{"compound": "K5Fe8S10", "space_group": "I4/m", "system": "double counting: fixed, bands: r2scan, kelvin: 600", "method": "r2SCAN+DMFT at 600 K with a fixed double counting, paramagnetic, with an assumed rate for phonons", "resistivity at 600 K by DMFT [μΩ cm]": 741, "paramagnet's Seebeck coefficient at 600 K by DMFT [μV/K]": -14}